Computed values

r2SCAN+U+rVV10 run on molysite (ferric chloride) finished: hole eff. mass (ab plane) = 3.7 m_e
r2SCAN+U+rVV10 run on MnBr2·2H2O (C2/m, no. 12) finished: hole effective mass at 2 degrees from the crystallographic c direction = 1.5 m_e, effective mass of holes at 2° to the bc-plane normal = 2.2 m_e
r²SCAN run on VCaKO4 (Cmcm, no. 63) finished: hole effective mass along a = 1.2 m_e, hole eff. mass (b direction) = 2.9 m_e, effective hole mass along the crystallographic c axis = 10 m_e
r2SCAN+rVV10 run on Rb4Ce3S8 (R-3m) finished: hole eff. mass (ab plane) = 1.6 m_e, effective hole mass along the crystallographic c axis = 7.9 m_e
r²SCAN run on Mo2InBi3O12 (C2/c, no. 15) finished: out-of-plane hole effective mass (⊥ ab) = 1.9 m_e, hole effective mass along a = 4.2 m_e, hole eff. mass (b direction) = 10 m_e
r²SCAN run on PdGeSbO6 (C2/c, no. 15) finished: effective mass of holes in a direction inclined at 5° to [101] = 1.3 m_e, hole eff. mass (b direction) = 1.5 m_e, effective hole mass along a direction 24° from the a axis = 2.2 m_e
r2SCAN+rVV10 run on SnPuNa2Cl8 (P2/m, no. 10) finished: [101] hole mass = 0.56 m_e, hole eff. mass (b direction) = 5.8 m_e
r2SCAN+rVV10 run on C7H8ClNO2 (P2_1/c, no. 14) finished: hole eff. mass (b direction) = 4.9 m_e, effective hole mass along a direction tilted 2° from the normal to the a–b plane = 11 m_e, effective hole mass along a direction 2° from the a axis = 16 m_e
r2SCAN+rVV10 run on Rb2Na2ZrTe4 (C222) finished: hole eff. mass (b direction) = 0.66 m_e, hole effective mass along a = 1.1 m_e, effective hole mass along the crystallographic c axis = 1.4 m_e
r2SCAN+rVV10 run on SnZnAg2TeS3 (Cm, no. 8) finished: hole eff. mass (b direction) = 0.29 m_e, effective hole mass along a direction tilted 7° from the normal to the a–b plane = 2.2 m_e, effective hole mass along a direction 7° from the a axis = 19 m_e
r²SCAN run on Ag4ClF3 (Pmmn, no. 59) finished: effective hole mass along the crystallographic c axis = 0.77 m_e, hole effective mass along a = 0.84 m_e, hole eff. mass (b direction) = 1.0 m_e
r²SCAN run on Ba2HCl2F (P4/nmm, no. 129) finished: hole eff. mass (ab plane) = 5.1 m_e